{"compound": "K5Na", "space_group": "P63/mmc", "method": "r2SCAN", "total magnetic moment per formula unit [μB]": 0.00}
{"compound": "FePa₂O₆", "space_group": "P4₂/mnm", "method": "r²SCAN+U", "remark": "the magnetic order is undecided", "total magnetic moment per formula unit [μB]": 0.00}
{"compound": "CuNiCoFeO₄", "space_group": "P2/c", "method": "r²SCAN+U", "total magnetic moment per formula unit [μB]": 0.00}
{"compound": "LaNdRh4Pt6", "space_group": "Immm", "method": "PBEsol", "remark": "another spin order may be lower", "total magnetic moment per formula unit [μB]": 2.92}
{"compound": "CoNi₃Ag₂", "space_group": "P3m1", "method": "r2SCAN", "remark": "another spin order may be lower", "total magnetic moment per formula unit [μB]": 3.83}
{"compound": "Y2Se2S", "space_group": "P21/m", "method": "HSE06", "total magnetic moment per formula unit [μB]": 0.00}
{"compound": "Mg3VS4", "space_group": "Pm-3m", "method": "HSE06+D3", "total magnetic moment per formula unit [μB]": 0.00}
{"compound": "Rb₂NaBiF₆", "space_group": "P2₁/c", "method": "r2SCAN", "total magnetic moment per formula unit [μB]": 0.00}
{"compound": "Mn₂Ga₂Se₅", "space_group": "P3̄m1", "method": "r²SCAN+rVV10", "remark": "not the ground state", "total magnetic moment per formula unit [μB]": 9.98}
{"compound": "InSb (indium antimonide)", "space_group": "P4/nmm", "method": "r²SCAN+rVV10", "total magnetic moment per formula unit [μB]": 0.00}
{"compound": "KRuH₂Br₈", "space_group": "C2/m", "method": "r²SCAN+rVV10", "total magnetic moment per formula unit [μB]": 0.00}
{"compound": "Sm₃Ga₅SiO₁₄", "space_group": "P3", "method": "r2SCAN", "remark": "4f moments left out", "total magnetic moment per formula unit [μB]": 0.00}